First-principles data

Calculations on the Ca-Mg-Ir compound CaMgIr4 (F-43m) with r²SCAN yield a K_0 of 194 GPa. With r²SCAN, we obtain for the Co-Ru compound Co4Ru3 (I4/mmm) a K_0 of 207 GPa. With r2SCAN+rVV10, we obtain for the barium aluminum arsenide BaAl2As2 (P21/c) a K_0 of 45 GPa. Calculations on the niobium vanadium nitride Nb4VN6 (P-6c2) with r²SCAN yield a K_0 of 266 GPa. With r²SCAN, we obtain for the titanium gallium arsenide Ti6GaAs2 (P-62m) a K_0 of 141 GPa. With r²SCAN, we obtain for Hf2Zn2GeSi (Pmn21) a K_0 of 133 GPa. Calculations on the magnesium germanide MgGe2 (R-3m) with GGA-PBEsol yield a K_0 of 56 GPa. With r²SCAN, we obtain for Li2Ba3Zr(PO4)4 (P-1) a K_0 of 68 GPa. With r²SCAN, we obtain for the hafnium tin boride Hf3Sn2B3 (P-6m2) a K_0 of 154 GPa. Calculations on Sb8Se9S3 (P-1) with r2SCAN+rVV10 yield a K_0 of 26 GPa. With r²SCAN, we obtain for the Ti-Mn-Ga compound Ti5Mn4Ga (P4/mmm) a K_0 of 105 GPa. With r2SCAN+rVV10, we obtain for TmAgGeTe3 (P3m1) a K_0 of 50 GPa. Calculations on Ba2Mg2BiSbH2 (P4mm) (1 + 1 superlattice) with PET-OMat-S (machine-learned potential) yield a K_0 of 28 GPa. Calculations on CaSnO2S (P4mm) with MACE-MPA-0 (machine-learned potential) yield a K_0 of 77 GPa. Calculations on the yttrium nickel silicide Y4Ni3Si (Pmm2) with r²SCAN yield a K_0 of 80 GPa. Calculations on CaCu2P2 (P-3m1) with GGA-PBEsol yield a K_0 of 89 GPa. Calculations on Zn2SnGeAsSb3 (P1) with PET-OMat-S (machine-learned potential) yield a K_0 of 44 GPa. With r²SCAN, we obtain for RaAcS2 (R-3m) a K_0 of 57 GPa. Calculations on monoclinic CsSnCl3 (P21/c) with r2SCAN+rVV10 yield a K_0 of 12 GPa. With r2SCAN+rVV10, we obtain for BaCaZnSb2 (Cmc21) a K_0 of 41 GPa. With r²SCAN, we obtain for TmWO4Cl (P-1) a K_0 of 74 GPa. Calculations on the titanium rhenium boride Ti2ReB2 (P4/mbm) with r²SCAN yield a K_0 of 263 GPa. With r²SCAN, we obtain for VWP2 (P-3m1) a K_0 of 215 GPa. With r²SCAN, we obtain for CuGeAs2 (I-42d) a K_0 of 76 GPa. Calculations on the calcium silver selenide CaAg2Se2 (P-3m1) with PET-OMAD-S (machine-learned potential) yield a K_0 of 57 GPa. With r2SCAN+rVV10, we obtain for the indium aluminum phosphide In7AlP8 (F-43m) a K_0 of 73 GPa. Calculations on the Zr-Mo-Mg compound Zr2MoMg (P4/mmm) with SevenNet-l3i5 (machine-learned potential) (remark: doubtful: it relaxed to a cell whose proportions differ from the given one's by over 8%) yield a K_0 of 79 GPa. Calculations on the Mg-Ni-Au compound Mg6NiAu5 (Cmmm) with r²SCAN yield a K_0 of 92 GPa. With r2SCAN+rVV10, we obtain for C4H2F2N2O3 (P212121) a K_0 of 16 GPa. Calculations on Mn8Ge (Fmmm) with r²SCAN yield a K_0 of 81 GPa. With PET-MAD-S 1.6 (machine-learned potential), we obtain for the barium lead tin sulfide BaPb4SnS6 (C2/m) a K_0 of 49 GPa. Calculations on the strontium yttrium oxide Sr2YO3 (Immm) with r²SCAN yield a K_0 of 110 GPa.